r2SCAN+rVV10 run on C₁₂H₇BrN₂O₂S (No. 2) finished: energy above hull = 292 meV/atom, cohesive energy = 5.25 eV/atom, density = 1.91 g/cm³
r2SCAN run on ordered LiMg₀.₅Cd₀.₅Cl₃ (No. 146) finished: energy above hull = 23 meV/atom, cohesive energy = 3.24 eV/atom, density = 2.90 g/cm³
r2SCAN run on Ag₃Bi₃ZrS₈ (No. 166) finished: energy above hull = 24 meV/atom, cohesive energy = 3.58 eV/atom, density = 6.18 g/cm³, formation energy with spin-orbit coupling = -0.535 eV/atom
r2SCAN+rVV10 run on C₆H₁₀N₄O₄ (No. 2) finished: energy above hull = 109 meV/atom, cohesive energy = 4.69 eV/atom, density = 1.57 g/cm³
r2SCAN+rVV10 run on Rb₅PtO₂Se (No. 123) finished: energy above hull = 0.0 meV/atom, cohesive energy = 3.23 eV/atom, density = 4.32 g/cm³, formation energy with spin-orbit coupling = -1.152 eV/atom
r2SCAN+rVV10 run on C₈H₇N₃O (No. 14) finished: energy above hull = 235 meV/atom, cohesive energy = 5.10 eV/atom, density = 1.52 g/cm³
r2SCAN run on ordered Mg₀.₇₅Cd₀.₂₅O (No. 47) finished: energy above hull = 83 meV/atom, cohesive energy = 4.66 eV/atom, density = 4.98 g/cm³
r2SCAN+rVV10 run on CaSn₃Te₄ (No. 139) finished: energy above hull = 14 meV/atom, cohesive energy = 3.51 eV/atom, density = 5.89 g/cm³, formation energy with spin-orbit coupling = -0.668 eV/atom
r2SCAN run on MgSiF₆ (No. 225) finished: energy above hull = 9 meV/atom, cohesive energy = 5.06 eV/atom, density = 2.82 g/cm³
r2SCAN+U run on TiVO₄ (No. 6) finished: energy above hull = 28 meV/atom, density = 3.99 g/cm³
r2SCAN+rVV10 run on Cs2SiCl6 (Fm-3m) finished: energy above hull = 0.0 meV/atom, cohesive energy = 3.47 eV/atom, density = 3.28 g/cm³
r2SCAN+rVV10 run on CuHgPaTe₃ (No. 11) finished: energy above hull = 76 meV/atom, cohesive energy = 3.72 eV/atom, density = 7.53 g/cm³, formation energy with spin-orbit coupling = -0.515 eV/atom
r2SCAN+U+rVV10 run on CsTlMn₂Br₆ (No. 15) finished: energy above hull = 96 meV/atom, density = 4.37 g/cm³, formation energy with spin-orbit coupling = -1.285 eV/atom
r2SCAN+rVV10 run on C₁₆H₂₈CuN₄O₁₄ (No. 2) finished: energy above hull = 133 meV/atom, cohesive energy = 4.61 eV/atom, density = 1.76 g/cm³
r2SCAN+U run on CsMn₂O₄ (No. 59) finished: energy above hull = 0.0 meV/atom, density = 4.78 g/cm³
r2SCAN run on CsH₂ClF₈ (No. 2) finished: energy above hull = 46 meV/atom, cohesive energy = 2.53 eV/atom, density = 2.80 g/cm³